Computed values

Y2TeSe2 [Immm, no. 71], yttrium vacancy defect (Vac_Y), in the growth limit that most favours this defect
functional: r²SCAN+rVV10 with HSE06 band edges
E_form at the VBM (q = +3): 2.26 eV
E_form at the VBM (q = +2): 2.53 eV
E_form at the VBM (q = +1): 2.83 eV
E_form at the VBM (q = 0): 4.04 eV
E_form at the VBM (q = -1): 4.69 eV
E_form at the VBM (q = -2): 5.04 eV

Ba2Mg(BO3)2 [R-3m, no. 166], magnesium vacancy defect (Vac_Mg), in the growth limit that most favours this defect
functional: r²SCAN with HSE06 band edges
E_form at the VBM (q = +2): 4.86 eV
E_form at the VBM (q = +1): 5.17 eV
E_form at the VBM (q = 0): 4.58 eV
E_form at the VBM (q = -1): 4.62 eV
E_form at the VBM (q = -2): 6.01 eV